DFT results

Task: estimate the Boltzmann equation in r²SCAN, with B's mass set to 92.9 result for TaBO4 (I41/amd) (temperature: 300, mass of: B, mass: 92.9).
Answer: share of the lattice thermal conductivity that is tunnelling between modes at 300 K by the Boltzmann equation in r2SCAN, with one element's mass changed 1.26 %, share of the heat-carrying phonons' scattering that is by four-phonon collisions at 300 K by the Boltzmann equation in r2SCAN, with one element's mass changed 1.8 %, free path beyond which half of the heat is carried at 300 K by the Boltzmann equation in r2SCAN, with one element's mass changed 112.1 nm, lattice thermal conductivity along a at 300 K by the Boltzmann equation in r2SCAN, with one element's mass changed 36.46 W/(m K), lattice thermal conductivity along b at 300 K by the Boltzmann equation in r2SCAN, with one element's mass changed 36.46 W/(m K) and lattice thermal conductivity along c at 300 K by the Boltzmann equation in r2SCAN, with one element's mass changed 40.24 W/(m K)